strontium vanadium oxide (SrV3O8) in C2/m
functional: G0W0@HSE06
splitting of the conduction edge between the spins by G0W0 from HSE06: 0.40 eV